monoclinic AgNb(PO4)2 (space group C2/m) by r2SCAN shifted to the HSE06 gap => refractive index at long wavelengths 1.80, electronic permittivity 3.24, refractive index at 589 nm 1.85, birefringence at long wavelengths 0.039, birefringence at 589 nm 0.051, Abbe number 19
NiZrF6 (space group R-3) by r2SCAN+U and HSE06 => static permittivity 6
tetragonal Ag2MgGeS4 (space group I-4), Ag-site vacancy (VAg), growth environment most conducive to this defect, lattice site 2c (0, 0.5, 0.25) by r2SCAN with HSE06 band edges (remark: further charges may be stable) => formation energy with Fermi level at valence band top (charge +1) 1.47 eV, formation energy with Fermi level at valence band top (charge -1) 1.59 eV
Sc2Cr2Ge2C (space group I4/mmm) by r2SCAN => plasma frequency 1.68 eV, rms Fermi velocity 1.72 ×10⁵ m/s, resistivity times mean free path 33.7 ×10⁻¹⁶ Ω m², lowest plasma frequency 1.56 eV, highest plasma frequency 1.89 eV, resistivity times mean free path along best axis 27.7 ×10⁻¹⁶ Ω m²
tetragonal YInAl2N4 (space group I-4) by optB86b-vdW => computed widest gap near the Fermi level 1.855 eV, computed gap between filled and empty levels 1.855 eV
monoclinic CuZn2SeO6 (space group C2/c) by r2SCAN+U => mean Bader charge (Cu) 1.25 e, mean Bader charge (Zn) 1.38 e, mean Bader charge (Se) 2.90 e, mean Bader charge (O) -1.15 e
Co2Si(001) on ScAlN2(100) [wurtzite (11-20)] by r2SCAN+rVV10 with HSE06 band edges (remark: this method failed a lab check: a barrier's change between two metals on one substrate) => electron barrier 1.74 eV, hole barrier 2.47 eV
tetragonal CuGaAl (space group P4/nmm), (1 0 0) surface plane, 16.3 Å thick film by BEEF-vdW => density of states within about 0.2 eV of the Fermi level 0.350 states/eV per atom
triclinic CsCa(N3)3·H2O (space group P-1) by r2SCAN => bulk modulus 17 GPa
orthorhombic BaTb2ZnO5 (space group Pnma) by r2SCAN => mean electron mass 1.00 m_e
orthorhombic K2MnSe2 (space group Ibam) by r2SCAN+rVV10 => elastic constant (C44) 6.3 GPa, elastic constant (C55) 14.1 GPa, elastic constant (C66) 7.9 GPa
Cu2CdSnSe2S2 (space group Fmm2) by r2SCAN => mean electron mass 0.09 m_e